First-principles data

Compound	Symmetry	Theory	Result
D022 TiAl3	I4/mmm	LDA	unit cell volume 121.3 Å³; number of atoms in the cell 8; volume per atom 15.16 Å³
Ti2AlC MAX phase	P6_3/mmc	PBE	volume of the conventional unit cell 111.9 Å³; number of atoms in the cell 8; volume per atom 13.98 Å³
Ag2CuPO4	P21/c	r2SCAN+rVV10	conventional cell volume 792.3 Å³; number of formula units Z 8; volume per atom 12.38 Å³
Sr2Lu2O5	P-3m1	r²SCAN	unit-cell volume (Z = 1) 132.5 Å³
Hf2GeSiO8	I-4	PBE	conventional cell volume 246.4 Å³; number of formula units Z 2
BaMoSe4	I4_1/a	PET-OMAD-S (machine-learned potential)	conventional cell volume (24 atoms) 730.8 Å³
Sr2Mg3Ga2	C2/m	r²SCAN	unit cell volume (Z = 2) 379.7 Å³
tetragonal perovskite PTO	-	LDA	volume of the conventional unit cell (Z = 1) 60.57 Å³
LuHBrI	P63mc	LDA	cell volume V (8 atoms) 172.7 Å³
Cu (copper)	-	PBE+D3(BJ)	unit cell volume (4 atoms) 45.72 Å³; volume per atom 11.43 Å³
GeSiO4	Cmmm	PBEsol	volume of the unit cell 103.5 Å³; number of formula units Z 2; volume per atom 8.623 Å³
SrRhGa	P4/nmm	r²SCAN	unit cell volume 143.6 Å³; number of formula units Z 2